First-principles data

We ran r²SCAN on InSiAsO6 in P312 and found that its conventional cell volume is 89.64 Å³ and its number of atoms in the cell is 9. When BeLa3PS4 in P-43m is calculated with GGA-PBEsol, the volume of the conventional unit cell (9 atoms) is 224.1 Å³. We ran r²SCAN+U+rVV10 on W2HBr5 in Ama2 and found that its volume of the unit cell (32 atoms) is 902.4 Å³ and its volume per atom is 28.20 Å³. We ran vdW-DF2 on 3R-WS2 in R3m and found that its unit cell volume (hexagonal axes, Z = 3) is 181.0 Å³. When NaGeB3 in Cmcm is calculated with r²SCAN+rVV10, the cell volume V is 494.8 Å³ and the number of atoms in the cell is 40. When Ga4SbP3As2 in Cm is calculated with GFN1-xTB (tight binding), the volume of the unit cell is 476.2 Å³ and the number of atoms in the cell is 20. When TiVRh2 in Amm2 is calculated with r²SCAN, the unit cell volume (Z = 2) is 113.1 Å³. We ran HSE06+D3(BJ) on Bi3S3Se2 in I4/mmm (remark: doubtful: this method may have relaxed the cell to another structure than the given one) and found that its cell volume V (32 atoms) is 781.8 Å³. We ran HSE06+D3 on AlSeBr in Pca21 and found that its unit cell volume (12 atoms) is 327.2 Å³. We ran r²SCAN+rVV10 on GeTe in Pnma and found that its unit-cell volume is 226.7 Å³ and its number of atoms in the cell is 8. When La3YS8 in P1 is calculated with r²SCAN, the volume of the conventional unit cell is 308.8 Å³, the number of atoms in the cell is 12 and the volume per atom is 25.74 Å³. We ran HSE on CsVCl6 in F-43m and found that its cell volume is 1134 Å³, its number of atoms in the cell is 32 and its volume per atom is 35.45 Å³. When CaAg2Ge2 in I4/mmm is calculated with GGA-PBEsol, the cell volume V is 198.7 Å³ and the number of formula units Z is 2. We ran PW91 on SrPbTiSnO6 in Pmmm and found that its volume of the conventional unit cell is 131.5 Å³, its number of atoms in the cell is 10 and its volume per atom is 13.15 Å³. We ran HSE on TaCu2In intermetallic in Fm-3m and found that its volume of the conventional unit cell is 246.6 Å³, its number of formula units Z is 4 and its volume per atom is 15.41 Å³. We ran GGA-PBEsol on Bi2Sb2Se3Te3 in Pm and found that its conventional cell volume (10 atoms) is 291.1 Å³. When bcc Ag is calculated with SevenNet-l3i5 (machine-learned potential), the conventional cell volume is 36.33 Å³ and the number of atoms in the cell is 2. When the scandium zirconium nitride Sc2ZrN3 in Immm is calculated with r²SCAN, the conventional cell volume (12 atoms) is 138.9 Å³. When ZnC2S2O6F6 in R-3 is calculated with r²SCAN+rVV10, the cell volume (hexagonal axes, 51 atoms) is 629.3 Å³. We ran rev-vdW-DF2 on Ge2C3 in R3m and found that its unit cell volume (hexagonal axes, Z = 6) is 337.7 Å³. When BaSr3Zn in C2/m is calculated with r²SCAN, the unit cell volume (20 atoms) is 997.0 Å³. We ran r²SCAN on CaP4O11 in Cmce and found that its cell volume (128 atoms) is 1969 Å³. When beta-SnSe is calculated with r²SCAN+rVV10, the conventional cell volume (8 atoms) is 211.5 Å³ and the volume per atom is 26.44 Å³. We ran GFN1-xTB (tight binding) on CSi9 in I-4 and found that its unit cell volume is 385.5 Å³ and its number of atoms in the cell is 20. We ran TM on ZrRuCuAl intermetallic in F-43m and found that its unit cell volume is 242.3 Å³, its number of atoms in the cell is 16 and its volume per atom is 15.15 Å³. We ran r²SCAN+U+rVV10 on Ca2MnO3Cl in P4/nmm and found that its volume of the unit cell is 197.1 Å³ and its number of atoms in the cell is 14. When Ta2CrMn intermetallic in Fm-3m is calculated with SevenNet-l3i5 (machine-learned potential), the cell volume V is 234.8 Å³, the number of atoms in the cell is 16 and the volume per atom is 14.68 Å³. When the gallium aluminum bismuth antimonide Ga2Al2BiSb3 in C2 is calculated with GGA-PBEsol, the cell volume (Z = 2) is 473.0 Å³. We ran r²SCAN on Sr2HfGeO6 in R-3 and found that its unit cell volume (hexagonal axes, 30 atoms) is 369.0 Å³. We ran RPBE on the titanium oxide TiO2 in Fd-3m and found that its volume of the unit cell is 600.8 Å³ and its number of formula units Z is 8. When CsH2AsO4 in P21/m is calculated with GGA-PBEsol, the cell volume V (Z = 2) is 250.4 Å³. When the lithium beryllium carbide Li2BeC in P4/nmm is calculated with r²SCAN, the unit cell volume is 59.12 Å³, the number of formula units Z is 2 and the volume per atom is 7.390 Å³.